r2SCAN, harmonic, at constant volume gives orthorhombic Nb11RuSi24 in C222 (element: Ru) a CV(298 K) from r2SCAN harmonic phonons of 774 J/(mol K).

r2SCAN, harmonic, at constant volume predicts that B2 TiRe has a CV(298 K) from r2SCAN harmonic phonons of 45.8 J/(mol K).

r2SCAN, harmonic, at constant volume gives tetragonal Sr3Al2O6 in I4/mmm a CV(298 K) from r2SCAN harmonic phonons of 213 J/(mol K). In experiments on Sr3Al2O6 (Pa-3), the heat capacity is 209.15 J/(mol K) (298 K).

r2SCAN+rVV10, harmonic, at constant volume predicts that Ge2Te3 in C2/m has a CV(298 K) from r2SCAN harmonic phonons of 119.0 J/(mol K).

r2SCAN, harmonic, at constant volume gives cubic Sc6Ti2N7 in Fm-3m (element: Ti) a CV(298 K) from r2SCAN harmonic phonons of 286 J/(mol K).

r2SCAN+rVV10, harmonic, at constant volume gives mitrofanovite Pt3Te4 a CV(298 K) from r2SCAN harmonic phonons of 168.7 J/(mol K).

r2SCAN, harmonic, at constant volume predicts that orthorhombic Zr3AgN in Cmcm has a CV(298 K) from r2SCAN harmonic phonons of 111.5 J/(mol K).

r2SCAN+rVV10, harmonic, at constant volume gives CsBF4 in Pnma a CV(298 K) from r2SCAN harmonic phonons of 108.6 J/(mol K).

r2SCAN+rVV10, harmonic, at constant volume gives ilmenite-type LiAsO3 in R-3 (element: Li) a CV(298 K) from r2SCAN harmonic phonons of 84.5 J/(mol K).

r2SCAN, harmonic, at constant volume predicts that hexagonal LaNiZn in P-62m has a CV(298 K) from r2SCAN harmonic phonons of 73.2 J/(mol K).

r2SCAN+rVV10, harmonic, at constant volume predicts that orthorhombic BaYCuTe3 in Cmcm has a CV(298 K) from r2SCAN harmonic phonons of 146.4 J/(mol K).

r2SCAN, harmonic, at constant volume predicts that orthorhombic HfCoBe in Pnma has a CV(298 K) from r2SCAN harmonic phonons of 63.6 J/(mol K).